Formula & Space group & Functional & Result \\
\hline
Hf3N4 & Fd-3m & mBEEF & unit cell volume 723.3 Å³; number of formula units Z 8 \\
MnZn & Pm-3m & PET-OMat-S (machine-learned potential) & unit cell volume (Z = 1) 27.22 Å³; volume per atom 13.61 Å³ \\
O12PbSb4Zn & P-31m & SevenNet-l3i5 (machine-learned potential) & unit cell volume (18 atoms) 246.7 Å³ \\
BiIrS3 & Pnma & r2SCAN+D4 & conventional cell volume 401.2 Å³; number of formula units Z 4 \\